1. ZnCdSi₂As₄ in I4̄: PBEsol+D3 electron effective mass 0.08 m_e
2. Nb₃Ru₄Cu in I4/mmm: r²SCAN resistivity times mean free path along worst axis 30.1 ×10⁻¹⁶ Ω m²